| Crystal | Space group | Functional | Remark | Result |
|---|---|---|---|---|
| cubic ZrTa3N6 | Ia-3, No. 206 | r²SCAN | - | magnetic moment per formula unit 0.00 μB |
| tetragonal Zr4CoAg | P4/mmm, No. 123 | r²SCAN | other calculations of this phase find no net moment | net magnetic moment 0.99 μB per formula unit |
| hexagonal Ta16C8SbAs7 | P-6m2, No. 187 | PBEsol | - | net magnetic moment 0.00 μB per formula unit |
| orthorhombic Be3PON3 | Cmc2_1, No. 36 | r2SCAN+rVV10 | - | total spin moment 0.00 μB/formula unit |
| cubic cesium zirconium chloride (Cs2ZrCl6) | Fm-3m, No. 225 | HSE06+D3 | - | net moment per formula unit 0.00 μB |
| tetragonal Gd2CoAl4Ge2 | I4/mmm, No. 139 | PBEsol | other calculations of this phase find no net moment | total magnetic moment per formula unit 14.11 μB |
| CoZrO3 | R-3 | PBEsol | another spin order may be lower | net moment per formula unit 3.0 μB |
| tetragonal ThFeAsN | P4/nmm, No. 129 | r²SCAN | - | magnetic moment 0.00 μB per formula unit |
| monoclinic Co2Pt2NiRh2 | Pm, No. 6 | r²SCAN | another spin order may be lower | magnetic moment per formula unit 6.62 μB |
| tetragonal DyCo2Si2 | I4/mmm, No. 139 | r²SCAN | 4f moments left out | magnetic moment 0.00 μB per formula unit |
| rhombohedral Ta4OsFe2Ir | R-3m, No. 166 | PBE | another spin order may be lower | magnetic moment per formula unit 3.55 μB |
| hexagonal Ba3CdGa2Si3 | P-62m, No. 189 | r²SCAN | - | total magnetic moment per formula unit 0.49 μB |